With r2SCAN, we obtain for a (001)-oriented PX-phase lead titanium oxide surface (PbTiO3 termination above PbTiO3) a surface energy of 0.8 J/m².
Calculations on nitrosyl fluoride (P212121, No. 19) with rVV10 (remark: doubtful) yield a volume of 14 Å³ per atom.